Simulation summary

Task: estimate the r2SCAN meta-GGA result for Al2BiP in I-42d.
Answer: powder d_eff 29.9 pm/V, maximum second-order NLO coefficient d for co-polarized fundamental and SH waves 40.9 pm/V and Miller coefficient 0.034 pm/V

Q: What does TM give for BaMnOsO₆ in No. 149 (uud state)?
A: The largest single-site spin moment (m_max) is 2.686 μ_B.

Q: What does r2SCAN+U give for NaHoNiWO₆ in No. 4 (temp. 300 K)?
A: The frequency at which the normalised accumulated lattice thermal conductivity reaches 50% is 49 cm⁻¹ and the frequency at which the normalised accumulated lattice thermal conductivity reaches 90% is 127 cm⁻¹.

Q: What does r2SCAN shifted to the HSE06 gap + spin-orbit coupling give for K₂Pb(SeO₃)₂ in No. 166?
A: The long-wavelength limit of the optical refractive index n∞ is 1.85, the optical permittivity ε_opt is 3.43, the index of refraction at 589 nm is 1.90, the Δn (long-wavelength limit) is 0.122, the Δn at 589 nm is 0.133 and the Abbe's number is 25.